First-principles data

r2SCAN gives NaBa2Fe2N3 (space group C2/c) a formation energy from the elements of -0.54 eV per atom.

r2SCAN predicts that BaSrAg₂O₄ (space group P4/mmm) has a formation energy from the elements of -1.64 eV per atom.

MACE-MPA-0 (machine-learned potential) gives SnGe₈C (space group Cm) a formation energy from the elements of 0.23 eV per atom.

When ScAl2 (Fd-3m) is measured, the formation enthalpy is -141.6 kJ/mol (reaction calorimetry). MACE-MPA-0 (a learned potential that was trained on PBE), at its own relaxed structure and not DFT's predicts that C15 ScAl₂ has a formation energy from the elements of -0.49 eV per atom.

MS1 predicts that C₁₁H₂₀As₂O₃ (space group P1) (remark: doubtful: it includes the strain energy of another functional's geometry) has a formation energy from the elements of -0.27 eV per atom.

r2SCAN+rVV10 gives AgBSe₂ (space group I4̄2d) a formation energy from the elements of -0.13 eV per atom.

r2SCAN+U predicts that Ca₂CrRuO₆ (space group C2/m) has a formation energy from the elements of -2.46 eV per atom.

vdW-DF-cx predicts that GdRh2Si2 (space group I4/mmm) has a formation energy from the elements of -1.13 eV per atom.

HSE06 gives Ag2GeS2Te (space group Imm2) (remark: doubtful: it includes the strain energy of another functional's geometry) a formation energy from the elements of -0.26 eV per atom.

r2SCAN+rVV10 predicts that PaS₂I (space group Pmmn) has a formation energy from the elements of -1.57 eV per atom.

PBEsol predicts that Cs3KSe2 (space group P-4m2) has a formation energy from the elements of -1.07 eV per atom.

LDA predicts that Cs₂CaCd₂Te₄ (space group C2/m) (remark: doubtful: it includes the strain energy of another functional's geometry) has a formation energy from the elements of -0.96 eV per atom.